Compound	Space group	Case	Functional	Remark	Result
CaZr5N6	C2/m, monoclinic	-	r²SCAN	-	number of 4d electrons per zirconium atom in filled states 2.4; occupied Zr 4d band center relative to the Fermi level -4.20 eV; number of 2p electrons per nitrogen atom in filled states 4.2; occupied N 2p band center relative to the Fermi level -4.79 eV
C14H20ClIrN2S	P-1, triclinic	-	r2SCAN+rVV10	-	mean N Bader volume 14.6 Å³; mean H Bader volume 6.4 Å³; mean Ir Bader volume 19.0 Å³; mean C Bader volume 8.6 Å³; mean S Bader volume 24.2 Å³; mean Cl Bader volume 30.4 Å³
Ba10Bi7Sb3O30	P-1	Bi vacancy, site 2i at 0.4 0.8 0.4, in the growth that favours it most	r2SCAN with HSE06 band edges	further charges may be stable	defect formation energy with E_F halfway between the VBM and CBM 1.05 eV
MgTi2Pt4Zn	R-3m	-	r²SCAN	-	reflectance at 450 nm 40 %; reflectance at 550 nm 44 %; reflectance at 633 nm 50 %; reflectance at 650 nm 49 %
TlSn5Br12	C2/m, monoclinic	-	r2SCAN+rVV10	-	first-neighbor distance r(Sn–Br) 2.89 Å; first-neighbor distance r(Tl–Br) 3.28 Å
indium gallium zinc oxide	P2/m, monoclinic	defect pair of a Zn monovacancy and Ga on the Zn site, alloy in an ordered configuration	HSE	the host may rearrange around Ga_Zn–v_Zn(+2); a lower state of Ga_Zn–v_Zn(+2) may be missing	total magnetic moment in charge state +2 1 μ_B
Fr2NaSbBr6	Fm-3m, cubic	-	r2SCAN+rVV10	-	V_zz(Fr) 0.00 ×10²¹ V/m²; V_zz(Na) 0.00 ×10²¹ V/m²; V_zz(Sb) 0.00 ×10²¹ V/m²; V_zz(Br) 23.9 ×10²¹ V/m²; asymmetry parameter of the electric field gradient at Br 0.00; modulus of the bromine nuclear quadrupole coupling e²Qq/h 178 MHz
SrCaAuP	F-43m, cubic	-	r²SCAN	-	C11 122 GPa; C12 19.4 GPa; C44 17.0 GPa
La5Cu2Au5	C2/m, monoclinic	-	r²SCAN	-	imaginary dielectric function ε_2 (interband only) at 0.5 eV 103; imaginary dielectric function ε_2 (interband only) at 0.75 eV 58; imaginary dielectric function ε_2 (interband only) at 1 eV 42; imaginary dielectric function ε_2 (interband only) at 1.25 eV 30; imaginary dielectric function ε_2 (interband only) at 1.5 eV 22; imaginary dielectric function ε_2 (interband only) at 2 eV 12
CrB-type NbB	Cmcm	+4.5% biaxial strain in the (010) plane, other dimensions held	HSE	-	lowest zone-center optical phonon frequency (negative if imaginary) 176.8 cm^-1
Ni2In3	P-3m1, trigonal	-	r2SCAN-L	-	average DOS within approximately ±0.4 eV of the Fermi level 0.348 states/eV per atom
Ba3Au2Bi4	C2/m, monoclinic	-	r2SCAN+rVV10	-	number of 5p electrons per barium atom in filled states 6.0; occupied Ba 5p band center relative to the Fermi level -14.16 eV; number of 5d electrons per gold atom in filled states 9.8; occupied Au 5d band center relative to the Fermi level -4.73 eV; number of 6s electrons per bismuth atom in filled states 1.8; occupied Bi 6s band center relative to the Fermi level -11.08 eV
Zr4O	R-3, rhombohedral	-	r²SCAN	-	first-neighbor distance r(Zr–O) 2.27 Å
Ba2OI2	Ibam, orthorhombic	temp. 600 K	r2SCAN+rVV10	-	κ_L ∥ a (within one 100 nm grain) 0.34 W/mK; lattice thermal conductivity κ_L of an individual 100 nm crystallite along the b axis 0.36 W/mK; grain-interior phonon thermal conductivity parallel to c at 100 nm grain size 0.82 W/mK
Sr2AcSbO6	P21/c, monoclinic	-	r²SCAN	-	number of 6d electrons per actinium atom in filled states 1.2; occupied Ac 6d band center relative to the valence band maximum -2.22 eV; number of 5f electrons per actinium atom in filled states 0.5; occupied Ac 5f band center relative to the valence band maximum -1.57 eV; number of 5s electrons per antimony atom in filled states 0.7; occupied Sb 5s band center relative to the valence band maximum -6.96 eV
Ti3Pd2Pt	P4/mmm, tetragonal	-	r²SCAN	-	shear modulus 73.2 GPa; Young's modulus 193 GPa; negative ratio of transverse to axial strain 0.32; mass per unit volume 9.90 g/cm^3; bulk modulus (K) 178 GPa; universal anisotropy factor A_U 1.0
Ba2NiRhZn6	R-3m, rhombohedral	-	r²SCAN	-	ΔH_f -0.3 eV/atom
La2TiO5	Pnma, orthorhombic	-	Boltzmann equation in the hybrid HSE06	-	relative weight of the Wigner coherence term in κ_lat at 300 K (BTE with the HSE06 hybrid functional) 18.06 %; κ_L anisotropy (max/min) at 300 K from the HSE06 phonon BTE 2.64; phonon thermal conductivity κ_ph at 300 K in the direction of poorest heat conduction, calculated with HSE06 2.00 W/mK; mean frequency-normalised phonon linewidth at 300 K from HSE06 Boltzmann transport 4.05 %; direction-averaged lattice thermal conductivity κ_lat at 300 K from the HSE06 phonon BTE 3.18 W/mK
ZrNAt	Pmmn, orthorhombic	-	r2SCAN shifted to the HSE06 gap + SOC	-	calculated absorption edge offset above E_g 1.30 eV; direct absorption onset at α = 10 μm⁻¹ 2.90 eV; optical absorption coefficient for vertical transitions at a wavelength of 589 nm 0.77 per μm; theoretical maximum power conversion efficiency of a 0.5 μm thick solar cell from direct absorption 14.8 %
Ti3Pd4	I4/mmm, tetragonal	-	r²SCAN	-	first-neighbor distance r(Ti–Pd) 2.60 Å
1L-CaFI/1L-SnS	-	-	HSE06 with r2SCAN's spin-orbit shift	-	calculated band gap E_g of the bottom layer 2.13 eV; calculated band gap E_g of the top layer 5.25 eV
C12H14CuF3O2	P-1, triclinic	-	r2SCAN+rVV10	-	energy above the convex hull 259 meV/atom; cohesion energy 4.65 eV/atom; mass per unit volume 1.71 g/cm^3
Ca5AgCl12	C2/m, monoclinic	-	r2SCAN+rVV10	-	volume per atom 27 Å³ per atom
Hf5TiS6	P-62m, hexagonal	-	r²SCAN	-	lowest zone-center optical phonon frequency (negative if imaginary) 128.4 cm^-1